Simulation summary

crystal  space group  case  functional  remark  result
Sn<sub>3</sub>Ca<sub>2</sub>O<sub>8</sub>  C2/m, no. 12  -  HSE06  -  computed VBM–CBM gap 4.3 eV
FeZr6Br14  Cmce  -  r2SCAN+rVV10  -  hydrostatic pressure coefficient of the energy gap -20.0 meV/GPa; computed change in band gap per unit volumetric strain 0.48 eV; computed derivative of the smallest direct gap with respect to ln V 0.39 eV; modulus of hydrostatic compression 24.0 GPa
monoclinic VLaO<sub>4</sub>  -  antisite vanadium on the La sublattice  DD-RSH-CAM  -  (1-/0) defect level above the top of the valence band 4.26 eV; (1-/0) defect level below the bottom of the conduction band 2.43 eV; (2-/1-) defect level above the top of the valence band 4.81 eV
Zn<sub>6</sub>CdS<sub>7</sub>  R3m, no. 160  -  Stillinger-Weber (force field)  without LO-TO splitting  highest optical phonon frequency at Γ 466 cm^-1
Cr<sub>3</sub>V<sub>3</sub>Ge<sub>2</sub>  R32, no. 155  -  HSE06  -  atomic volume 12 Å³/atom
CrAlO<sub>3</sub>  R-3, no. 148  -  r2SCAN+U  -  specific heat capacity at constant volume c<sub>V</sub> (T = 298 K) 0.655 J g⁻¹ K⁻¹
GaAl3O6  Ia-3  -  r2SCAN  -  density 4.52 g/cm³; E<sub>hull</sub> (compound itself excluded from the hull) 57 meV per atom; E<sub>coh</sub> per atom 6.01 eV atom⁻¹
AgIn6Bi2  P21/c  -  r2SCAN+rVV10  -  ρλ along the worst axis 18.8 ×10⁻¹⁶ Ω m²
NaC<sub>3</sub>  P-3m1, no. 164  -  r2SCAN+rVV10  -  mean linear thermal expansion coefficient at 300 K within the full quasi-harmonic approximation (r2SCAN) 26.5 10⁻⁶/K; absolute ratio of negative- to positive-Grüneisen mode contributions to thermal expansion at 300 K, calculated with r²SCAN 1 %; Eα² at 300 K (Young's modulus E, mean linear CTE α from dispersion-corrected r2SCAN) 63.3 J/(m³ K²)
Nb<sub>2</sub>Ta<sub>3</sub>O<sub>11</sub>ClF  Cmcm, no. 63  -  r2SCAN+D4  -  max. atomic moment 0.20 μB; saturation magnetisation μ_0M_s 0.00 T; unsigned degree of spin polarisation at E<sub>F</sub> 0.00 %; E(lowest non-FM order) − E(FM) -16.4 meV per magnetic atom
U<sub>2</sub>CoO<sub>6</sub>  P321, no. 150  -  r2SCAN+U  -  atomic volume 13 Å³/atom
La<sub>4</sub>GeBi<sub>2</sub>Se  P2/m, no. 10  -  r2SCAN+rVV10  -  DOS at E<sub>F</sub> 0.13 per eV per atom
SnHg3S4  Fmm2  -  HSE06  -  computed VBM–CBM gap 1.2 eV
Zr<sub>4</sub>MgO<sub>9</sub>  C2/m, no. 12  -  r2SCAN  -  b-axis electron effective mass 1.4 m_0; c-axis electron effective mass 3.0 m_0
CdLiBO<sub>3</sub>  P-6, no. 174  electrons  HSE06+SOC  -  S (300 K, doping 1e+18 cm⁻³) -402 μV/K; S (300 K, doping 1e+19 cm⁻³) -212 μV/K; S (300 K, doping 1e+20 cm⁻³) -67 μV/K
InY<sub>3</sub>Tl<sub>4</sub>S<sub>8</sub>  R-3m, no. 166  -  r2SCAN+rVV10  -  atomic volume 25 Å³/atom
CaYCu<sub>2</sub>Ge<sub>2</sub>  P-3m1  -  r2SCAN  metallic, and in good metals electrons carry most of the heat  B/G 1.85; longitudinal sound velocity v<sub>L</sub> 4.81 km/s; shear wave velocity 2.69 km/s; average sound speed v<sub>avg</sub> 3.00 km/s; Debye characteristic temperature 329 K; lower limit of lattice thermal conductivity 0.77 W/m-K
GeV<sub>3</sub>O<sub>9</sub>  Cc, no. 9  -  r2SCAN+U  -  density 3.24 g/cm³; E<sub>hull</sub> (compound itself excluded from the hull) 54 meV per atom
CoBi<sub>3</sub>O<sub>7</sub>  Ama2, no. 40  -  r2SCAN+U  -  hole effective mass along [100] 1.4 m_0; effective hole mass parallel to b 3.0 m_0; m<sub>h</sub>* along c 3.9 m_0
RuKO<sub>3</sub>  Pm-3m, no. 221  -  RPA@r2SCAN  -  heat of formation -1.2 eV atom⁻¹
kalicinite (KHCO<sub>3</sub>)  -  electrons  r2SCAN+SOC  -  S (300 K, doping 1e+18 cm⁻³) -491 μV/K; S (300 K, doping 1e+19 cm⁻³) -295 μV/K; S (300 K, doping 1e+20 cm⁻³) -121 μV/K; S (300 K, doping 1e+21 cm⁻³) -36 μV/K
SnZrTe<sub>3</sub>S  -  sheet  PBEsol  -  computed VBM–CBM gap 0.0 eV
Mn2FeAlC  P4/mmm  (100) surface  RPBE  -  ΔE_H (RPBE) -0.05 eV
PuBa<sub>2</sub>LiO<sub>6</sub>  Fm-3m, no. 225  -  r2SCAN+U  -  ΔE<sub>hull</sub> 0.0 meV per atom; density 7.11 g/cm³
RuCs<sub>3</sub>Cl<sub>6</sub>  C2/m, no. 12  -  HSE06  -  maximum absolute site-projected moment within Ru spheres 0.77 μB
BiGeSe4  P63/mmc  -  r2SCAN+rVV10  -  heat of formation -0.1 eV atom⁻¹
Al<sub>2</sub>IrRhNi<sub>2</sub>Ti<sub>2</sub>  P-4m2, no. 115  -  r2SCAN  -  ΔE<sub>hull</sub> 8 meV per atom; E<sub>coh</sub> per atom 5.65 eV atom⁻¹; density 8.66 g/cm³; ΔE<sub>f</sub> with SOC -0.845 eV atom⁻¹
Mg(IO3)2  P21  -  r2SCAN  -  conduction-band effective mass 1.70 m_0
InPtRhZr  I-4m2, no. 119  -  r2SCAN  -  ε<sub>2</sub>^inter(3 eV) 20; ε<sub>2</sub>^inter(5 eV) 13
ZrCaGeO<sub>5</sub>  P-1, no. 2  Sb<sub>Ge</sub> center  r2SCAN with HSE06 band edges  -  (1-/1+) defect level above the top of the valence band 3.37 eV; (1-/1+) defect level below the bottom of the conduction band 2.30 eV
V2O3(SeO4)2  C2/c  Si on V's site  r2SCAN with HSE06 band edges  -  unpaired electron count at charge +3 0.00; unpaired electron count at charge +2 1; unpaired electron count at charge +1 0.00; unpaired electron count at charge 0 1; unpaired electron count at charge -1 0.00
KIO<sub>3</sub>  R3, no. 146  -  r2SCAN  -  wavenumber ν̃ of the most intense IR line 720 cm^-1; absolute infrared intensity of the most intense band 1369 km/mol; infrared intensity sum 2324 km/mol; maximum polar-mode LO frequency ω<sub>LO</sub> 815 cm^-1